Simulation summary

Ti3TaGe2 [P-3m1]
functional: PET-MAD-S 1.6 (machine-learned potential)
volume of the unit cell (Z = 1): 95.07 Å³